Simulation summary

At the r²SCAN+rVV10 level, C6H8MnO4 [C2/c] shows an effective mass of holes at 4° to the bc-plane normal of 16 m0 and a hole mass along the b-axis of 20 m0.